Simulation summary

Crystal, Space group, Method, Remark, Result
Ba2NbSnSe6, No. 123, PBEsol, -, unit-cell volume (Z = 1) 280.6 Å³
As8Te9, R-3m, LDA, -, unit-cell volume (hexagonal axes) 1328 Å³; number of formula units Z 3
Bi6Se4S2Te3, No. 8, rev-vdW-DF2, -, unit-cell volume (Z = 2) 904.7 Å³
CaNiMoO6, No. 188, r2SCAN+U, -, unit-cell volume (18 atoms) 218.2 Å³; volume per atom 12.12 Å³
HfTiV2O8, No. 6, PBE, -, unit-cell volume 206.9 Å³; number of formula units Z 1; volume per atom 17.24 Å³
CdZnSSe, No. 156, PBEsol, -, unit-cell volume (8 atoms) 188.3 Å³
Pb2SnCrS6, No. 38, MACE-MPA-0 (machine-learned potential), -, unit-cell volume 568.1 Å³; number of atoms in the cell 20
Sc2Ti4Al3N3, C2/c, r²SCAN, -, unit-cell volume (Z = 4) 671.5 Å³
SnC, No. 115, r²SCAN, -, unit-cell volume (8 atoms) 143.0 Å³; volume per atom 17.88 Å³
AuScZn2, No. 225, PBEsol, -, unit-cell volume (16 atoms) 252.5 Å³
Ti2Se3, No. 167, r²SCAN, -, unit-cell volume (hexagonal axes) 621.9 Å³; number of atoms in the cell 30
VO2, No. 61, PET-OMat-S (machine-learned potential), -, unit-cell volume 259.1 Å³; number of atoms in the cell 24
CaLa2SnO, No. 123, r²SCAN, -, unit-cell volume (5 atoms) 124.8 Å³
ScAgPdIn, No. 216, MACE-MPA-0 (machine-learned potential), -, unit-cell volume (16 atoms) 302.4 Å³
InSiS3, No. 162, LDA, -, unit-cell volume 206.8 Å³; number of atoms in the cell 10
Ba3GaAlSn2, No. 44, r2SCAN+D3(BJ)-ATM+SOC, -, unit-cell volume (14 atoms) 489.8 Å³
HfZrI2Br2Cl2, No. 5, r2SCAN+D3(BJ), -, unit-cell volume 520.2 Å³; number of atoms in the cell 16; volume per atom 32.51 Å³
trigonal LiNbO3, -, PBE, -, "unit-cell volume (hexagonal axes, Z = 6) 326.2 Å³; volume per atom 10.87 Å³"
Hf2Cr3Si, P63/mmc, r²SCAN, -, unit-cell volume (12 atoms) 180.1 Å³; volume per atom 15.01 Å³
ScCd4, No. 87, PBEsol, -, unit-cell volume (10 atoms) 205.4 Å³
ordered CdS0.5Se0.5, No. 156, PBEsol, -, unit-cell volume 211.9 Å³; number of atoms in the cell 8
AgScS2, No. 160, PBE, -, unit-cell volume (hexagonal axes) 253.5 Å³; number of formula units Z 3
Co3Pd2Fe3, P3m1, LDA, doubtful, unit-cell volume (8 atoms) 89.55 Å³
Mg2TaO3, No. 12, r²SCAN, -, unit-cell volume (Z = 2) 119.3 Å³